Calculated properties

Task: estimate the r2SCAN with HSE06 band edges result for a Tm-on-Y substitution in perovskite ScYO3 (Δμ at the growth limit of lowest defect ΔHf) (remark: further charges may be stable).
Answer: formation energy at the VBM for charge state 0 0.20 eV

Q: What does r2SCAN with HSE06 band edges give for a La-on-Ba substitution in Ruddlesden-Popper ZrBa2O4 (I4/mmm, tetragonal) (Δμ at the growth limit of lowest defect ΔHf) (remark: further charges may be stable)?
A: The formation energy at the VBM for charge state +1 is -3.58 eV and the formation energy at the VBM for charge state 0 is 1.02 eV.

Task: estimate the r2SCAN with HSE06 band edges result for Li on Ca's site in rock-salt CaS (Fm-3m) (in the growth that favours it most) (remark: further charges may be stable).
Answer: formation energy at the VBM for charge state +1 1.53 eV, formation energy at the VBM for charge state 0 1.42 eV and formation energy at the VBM for charge state -1 1.88 eV

Q: What does r2SCAN with HSE06 band edges give for an interstitial H atom in ordered ZnTe0.5S0.5 (Cm, monoclinic) (Δμ at the growth limit of lowest defect ΔHf)?
A: The formation energy at the VBM for charge state +1 is 1.18 eV, the formation energy at the VBM for charge state 0 is 2.66 eV and the formation energy at the VBM for charge state -1 is 3.18 eV.

Task: estimate the r2SCAN with HSE06 band edges result for a Sb-on-Se substitution in Mo2RuSe4 (P-1, triclinic) (2i site at (0.12, 0.28, 0.88), under the growth conditions most favorable for the defect).
Answer: formation energy at the VBM for charge state 0 1.11 eV and formation energy at the VBM for charge state -1 1.37 eV

Q: What does r2SCAN with HSE06 band edges give for a Mg-on-Cu substitution in CdCu2SiSe3S (Cm, monoclinic) (Δμ at the growth limit of lowest defect ΔHf) (remark: further charges may be stable)?
A: The formation energy at the VBM for charge state +1 is -0.04 eV and the formation energy at the VBM for charge state 0 is 1.62 eV.

Q: What does r2SCAN with HSE06 band edges give for a C-on-As substitution in IrRhTi2As2 (Pm, monoclinic) (Wyckoff site 1b, x = 0.12, y = 0.5, z = 0.88, growth conditions minimizing the defect formation energy) (remark: further charges may be stable)?
A: The formation energy at the VBM for charge state +1 is 4.40 eV, the formation energy at the VBM for charge state 0 is 4.78 eV and the formation energy at the VBM for charge state -1 is 5.09 eV.

Task: estimate the r2SCAN with HSE06 band edges result for a F vacancy in Ba3ScCO3F7 (Cmcm, orthorhombic) (16h position, fractional coordinates 0.12, 0.24, 0.5, optimal growth conditions for forming this defect).
Answer: formation energy at the VBM for charge state +1 -3.11 eV, formation energy at the VBM for charge state 0 2.67 eV and formation energy at the VBM for charge state -1 9.19 eV

Task: estimate the r2SCAN+rVV10 with HSE06 band edges result for S on Sn's site in 2H-SnS2 (P-3m1) (in the growth that favours it most) (remark: further charges may be stable).
Answer: formation energy at the VBM for charge state +2 2.16 eV, formation energy at the VBM for charge state +1 1.47 eV and formation energy at the VBM for charge state 0 1.77 eV

Q: What does r2SCAN+rVV10 with HSE06 band edges give for a Co-on-Te substitution in BaTeS3 (Pnma, orthorhombic) (Δμ at the growth limit of lowest defect ΔHf)?
A: The formation energy at the VBM for charge state -3 is 7.59 eV.

Task: estimate the r2SCAN+rVV10 with HSE06 band edges result for a F-on-S substitution in SnAg2Te2S (Cmc21, orthorhombic) (Δμ at the growth limit of lowest defect ΔHf).
Answer: formation energy at the VBM for charge state -1 1.07 eV

Q: What does r2SCAN+rVV10 with HSE06 band edges give for the As self-interstitial in InAsSe3 (Cmc21, orthorhombic) (Δμ at the growth limit of lowest defect ΔHf) (remark: further charges may be stable)?
A: The formation energy at the VBM for charge state +3 is -0.31 eV, the formation energy at the VBM for charge state +2 is 0.50 eV, the formation energy at the VBM for charge state +1 is 0.68 eV, the formation energy at the VBM for charge state 0 is 1.57 eV and the formation energy at the VBM for charge state -1 is 2.40 eV.

Task: estimate the r2SCAN with HSE06 band edges result for the Sc self-interstitial in InScO3 (R-3, rhombohedral) (Δμ at the growth limit of lowest defect ΔHf) (remark: further charges may be stable).
Answer: formation energy at the VBM for charge state +3 -5.73 eV and formation energy at the VBM for charge state +2 -1.86 eV

Task: estimate the r2SCAN+rVV10 with HSE06 band edges result for an In vacancy in In2Se3 (Imm2, orthorhombic) (Δμ at the growth limit of lowest defect ΔHf).
Answer: formation energy at the VBM for charge state -1 1.96 eV, formation energy at the VBM for charge state -2 3.13 eV and formation energy at the VBM for charge state -3 4.44 eV

Task: estimate the r2SCAN+rVV10 with HSE06 band edges result for a Si-on-B substitution in h-BN (P63/mmc, hexagonal) (Δμ at the growth limit of lowest defect ΔHf) (remark: The perfect crystal gains by a distortion that a defect or a carrier set off in another calculation, so it is probably unstable at 0 K, and these numbers are for the undistorted form).
Answer: formation energy at the VBM for charge state +1 0.35 eV, formation energy at the VBM for charge state 0 2.83 eV and formation energy at the VBM for charge state -1 6.01 eV

Q: What does r2SCAN with HSE06 band edges give for a Sr-on-Ag substitution in AgKO (I4/mmm, tetragonal) (Δμ at the growth limit of lowest defect ΔHf) (remark: further charges may be stable)?
A: The formation energy at the VBM for charge state +1 is 0.72 eV.